Computed values

crystal	symmetry	functional	result
LaNiP	P63/mmc	r²SCAN	magnetic moment per formula unit 0.00 μB
rhombohedral RbYS2	R-3m, No. 166	GGA-PBE	magnetic moment 0.00 μB per formula unit